DFT results

r²SCAN+rVV10 predicts that C24H31KN4O16 (P-1) has an electrons per atom (filled shells, N 2p) of 1.9, a band centre from the valence band top (filled shells, N 2p) of -7.86 eV, an electrons per atom (filled shells, H 1s) of 0.7 and a band centre from the valence band top (filled shells, H 1s) of -5.16 eV. r²SCAN gives the La-Ru-Ir compound La2Ru3Ir (R-3m, rhombohedral) an electrons per atom (filled shells, Ir 5d) of 7.9 and a band centre from the Fermi level (filled shells, Ir 5d) of -2.51 eV. r²SCAN gives the europium scandium tin oxide Eu2Sc2Sn2O (I4/mmm, tetragonal) an electrons per atom (filled shells, Sn 5s) of 1.3, a band centre from the Fermi level (filled shells, Sn 5s) of -7.53 eV, an electrons per atom (filled shells, Sn 5p) of 3.2, a band centre from the Fermi level (filled shells, Sn 5p) of -2.00 eV, an electrons per atom (filled shells, O 2p) of 5.0 and a band centre from the Fermi level (filled shells, O 2p) of -5.85 eV. r²SCAN predicts that the scandium manganese iron boride ScMnFeB2 (I-4m2, tetragonal) has an electrons per atom (filled shells, Sc 3d) of 1.8, a band centre from the Fermi level (filled shells, Sc 3d) of -2.71 eV, an electrons per atom (filled shells, Mn 3d) of 5.8, a band centre from the Fermi level (filled shells, Mn 3d) of -2.24 eV, an electrons per atom (filled shells, Fe 3d) of 6.8 and a band centre from the Fermi level (filled shells, Fe 3d) of -2.37 eV.